Calculated properties

Formula; Space group; Case; Theory; Result
CoGa2Nb; P4/mmm; uniaxial strain ∥ [100]: -3%; PBEsol+DMFT; γ 10.528 mJ/(mol K²)
LaMg2Ni2; I4/mmm; -; r2SCAN meta-GGA; "formation energy relative to the convex hull 46 meV per atom; atomization energy per atom 3.50 eV/atom; density of states at the Fermi energy 0.59 per eV per atom; bare linear specific-heat coefficient γ_b 6.90 mJ/(mol K²); ρ 5.20 g/cc"
CuMg4Pd5; P4/mmm; -; r2SCAN meta-GGA; "formation energy relative to the convex hull 8 meV per atom; atomization energy per atom 3.74 eV/atom; density of states at the Fermi energy 0.29 per eV per atom; bare linear specific-heat coefficient γ_b 6.9 mJ/(mol K²); ρ 7.61 g/cc"
SrPtPdO6; P312; (11-20) surface, 7.8 Å film; PBEsol+DMFT; γ 9.135 mJ/(mol K²)
Ti2Pd2Zn3; C2/m; -; r2SCAN meta-GGA; "formation energy relative to the convex hull 74 meV per atom; atomization energy per atom 3.55 eV/atom; density of states at the Fermi energy 0.35 per eV per atom; bare linear specific-heat coefficient γ_b 5.67 mJ/(mol K²); ρ 7.87 g/cc"
CrMoNb2; Imma; -; r2SCAN meta-GGA; "formation energy relative to the convex hull 111 meV per atom; atomization energy per atom 5.46 eV/atom; density of states at the Fermi energy 0.72 per eV per atom; bare linear specific-heat coefficient γ_b 6.76 mJ/(mol K²); ρ 8.76 g/cc"
Ga2La; P6/mmm; -; r2SCAN, harmonic; "ratio of upper to lower edge energy of the lowest-energy phonon gap with the r2SCAN meta-GGA (taken as 1 if gapless) 1; zero-point vibrational energy (ZPVE) from the r2SCAN meta-GGA 23.8 meV per atom; DFT (r2SCAN) vibrational entropy at T = 298 K 120.0 J/(mol K)"
Au-alloyed Ni2Al3 (Au site fraction 1/8 on the Ni sublattice); -; -; r2SCAN meta-GGA; "excess volume relative to the pure elements -0.882 %; Δ_fH -0.607 eV/atom; E(compound) − E(competing phases) 0.015 eV/atom"
GaN2NiZr4; P-6m2; ε_biax = +0.75% in the (0001) plane; PBEsol+DMFT; γ 18.848 mJ/(mol K²)
Ge3Si; R3m; -; PET-OMAD-S (machine-learned potential); "wavenumber of the lowest-lying optical phonon at the Brillouin zone centre (negative if imaginary) 63.37 cm⁻¹; mean linear expansion coefficient α at 300 K 5.127 10⁻⁶/K; α_⊥c(300 K) 2.536 10⁻⁶/K; linear thermal expansion coefficient parallel to the c axis at 300 K 10.31 10⁻⁶/K; Grüneisen parameter at 300 K 0.634; Cp (300 K) 90.04 J/(mol K)"
MoPdZr6; I4/mmm; -; r2SCAN meta-GGA; "formation energy relative to the convex hull 67 meV per atom; atomization energy per atom 5.63 eV/atom; density of states at the Fermi energy 1.12 per eV per atom; bare linear specific-heat coefficient γ_b 21.20 mJ/(mol K²); ρ 7.49 g/cc"
TlCrBr3; Pm-3m; -; r2SCAN+U+rVV10; "formation energy relative to the convex hull 36 meV per atom; density of states at the Fermi energy 0.16 per eV per atom; bare linear specific-heat coefficient γ_b 1.85 mJ/(mol K²); ρ 5.86 g/cc; energy of formation including the spin-orbit interaction -0.887 eV/atom"
Co7Mo3NbW2; R3m; -; PBEsol+DMFT; γ 54.98 mJ/(mol K²)
Pd6SbTe2; I4mm; ε_biax = -1% in the (001) plane; PBEsol+DMFT; γ 10.080 mJ/(mol K²)
Sc2SeSi; R-3m; -; r2SCAN meta-GGA; "formation energy relative to the convex hull 57 meV per atom; atomization energy per atom 5.13 eV/atom; density of states at the Fermi energy 0.17 per eV per atom; bare linear specific-heat coefficient γ_b 1.60 mJ/(mol K²); ρ 3.96 g/cc"
Ag2Al2SSe3; C2; -; r2SCAN meta-GGA; "300 K volume 23.86 A^3/atom; density at 300 K 4.69 g/cc; bulk modulus without zero-point or thermal effects 56 GPa; 0 K bulk modulus 56 GPa; 300 K bulk modulus 56 GPa; constant-pressure heat capacity at 300 K 183.2 J/(mol K)"
Hf3RuCo2; P-3m1; -; PBEsol+DMFT; γ 26.778 mJ/(mol K²)
Au2MgPd; P4/mmm; -; r2SCAN meta-GGA; "formation energy relative to the convex hull 0.0 meV per atom; atomization energy per atom 3.70 eV/atom; density of states at the Fermi energy 0.19 per eV per atom; bare linear specific-heat coefficient γ_b 1.76 mJ/(mol K²); ρ 13.31 g/cc; energy of formation including the spin-orbit interaction -0.548 eV/atom"
AmAu3Pd2; P6/mmm; -; r2SCAN meta-GGA; "formation energy relative to the convex hull 0.0 meV per atom; atomization energy per atom 3.96 eV/atom; density of states at the Fermi energy 0.67 per eV per atom; bare linear specific-heat coefficient γ_b 9.54 mJ/(mol K²); ρ 14.68 g/cc; energy of formation including the spin-orbit interaction -0.516 eV/atom"
CrMoW2; Fm-3m; -; PET-OMAD-S (machine-learned potential); "wavenumber of the lowest-lying optical phonon at the Brillouin zone centre (negative if imaginary) 163.6 cm⁻¹; mean linear expansion coefficient α at 300 K 5.593 10⁻⁶/K; Grüneisen parameter at 300 K 1.730; Cp (300 K) 93.76 J/(mol K); S(298.15 K) 120.68 J/(mol K)"
Ti2Pd4Cu3; C2/m; -; r2SCAN meta-GGA; "formation energy relative to the convex hull 36 meV per atom; atomization energy per atom 4.60 eV/atom; density of states at the Fermi energy 0.56 per eV per atom; bare linear specific-heat coefficient γ_b 11.88 mJ/(mol K²); ρ 9.50 g/cc"
Cr5Ge3; I4/mcm; -; PBEsol+DMFT; γ 24.896 mJ/(mol K²)
AuMn7N2; P4/mmm; -; r2SCAN meta-GGA; "formation energy relative to the convex hull 0.0 meV per atom; atomization energy per atom 3.97 eV/atom; density of states at the Fermi energy 0.28 per eV per atom; bare linear specific-heat coefficient γ_b 6.7 mJ/(mol K²); ρ 7.93 g/cc; energy of formation including the spin-orbit interaction -0.421 eV/atom"
Fe3Hf2Zr; P4/mmm; -; r2SCAN meta-GGA; "formation energy relative to the convex hull 106 meV per atom; atomization energy per atom 5.50 eV/atom; density of states at the Fermi energy 0.32 per eV per atom; bare linear specific-heat coefficient γ_b 4.50 mJ/(mol K²); ρ 10.9 g/cc; energy of formation including the spin-orbit interaction -0.103 eV/atom"